Computed values

[r2SCAN] Ni2PdRuB2 (No. 42), -0.8% (010) biaxial strain: longest distance from Pd to its first shell of neighbours = 2.827 Å, strain normal to the (010) plane = 0.707 %